First-principles data

Formula & Space group & System & Functional & Result \\
\hline
Li$_3$NpSe$_4$ & Fmmm, #69 & - & GGA-PBEsol & bulk modulus 42 GPa \\
GeSiS$_4$ & I-4, #82 & Sb substituting for Ge (SbGe) & r2SCAN with HSE06 band edges & transition level above valence band (+1/0) 1.82 eV; transition level below conduction band (+1/0) 1.76 eV; transition level above valence band (0/-1) 2.15 eV; transition level below conduction band (0/-1) 1.43 eV \\
Ru$_2$WO$_6$ & P321, #150 & - & r2SCAN+U & density 8.18 g/cm³; energy above competing phases 53 meV/atom \\
Rb$_3$La$_2$PuS$_6$ & C2/m, #12 & - & r2SCAN+rVV10 shifted to the HSE06 gap & refractive index at 589 nm (nearly perpendicular to the ab plane) 2.01; refractive index at 589 nm (at 3° from a) 2.15; refractive index at 589 nm (along b) 2.16 \\
BiCu$_3$Se$_4$(102) & I-42m, #121 & Se-terminated, with BiCu$_3$Se$_2$ beneath & r²SCAN & work function 5.1 eV \\
SrMgPd & P-62m, #189 & - & r²SCAN & permittivity at 633 nm (ε1) -11; permittivity at 633 nm (ε2) 7.6 \\
TlCeSn$_2$Br$_8$ & P2/m, #10 & - & r2SCAN+U shifted to the HSE06 gap & refractive index at 589 nm (at 43° from a) 2.05; refractive index at 589 nm (along b) 2.09; refractive index at 589 nm (at 44° from c) 2.10 \\
Li5SiP3 & Cc & - & r2SCAN shifted to the HSE06 gap & refractive index at long wavelengths 2.58; electronic permittivity 6.66; refractive index at 589 nm 2.96; birefringence at long wavelengths 0.285; birefringence at 589 nm 0.436; onset of direct absorption at 1 per μm 2.14 eV \\
Ce$_6$CoBr$_{10}$ & P-1, #2 & - & r2SCAN+rVV10 & computed least direct gap 0.25 eV \\
AuSbSe & Pca21 & - & r2SCAN+rVV10 shifted to the HSE06 gap & computed onset above band gap 0.29 eV; onset of direct absorption at 10 per μm 1.45 eV; direct absorption at 589 nm 52 per μm; efficiency of an ideal solar cell 0.5 μm thick by direct absorption 15.5 % \\
inverse spinel MgFe$_2$O$_4$ & P4$_1$22, #91 & - & r2SCAN+U & effective density of valence states at 300 K 2.1e+20 per cm³; distance to the next valence band of its spin 0.00 eV; distance to the valence top of the other spin 0.24 eV \\
La$_5$Al & Cmmm, #65 & - & r²SCAN & interband ε2 (3 eV) 8.0; interband ε2 (5 eV) 4.9 \\
Li(110) on N-ended Ta2N(11−21) (ε-Fe2N structure) & - & - & r2SCAN+rVV10 & work of separation 2.04 J/m²; work of adhesion (at most twice the metal's surface energy) 1.10 J/m²; contact angle 0 degrees; spacing 1.25 Å \\
YCoSn$_3$ & I4mm, #107 & - & r²SCAN & wavelength (dip in reflectance) 460 nm; reflectance (dip in reflectance) 50 % \\
Tl$_4$PdP$_2$S$_8$ & P-1, #2 & - & r2SCAN+rVV10 & energy above hull 0.0 meV/atom; cohesive energy 3.53 eV/atom; density 5.56 g/cm³; formation energy with spin-orbit coupling -0.453 eV/atom \\
HfS & I4$_1$md, #109 & - & MACE-MPA-0 (machine-learned potential) & energy relative to the P-6m2 structure 53.70 meV/atom \\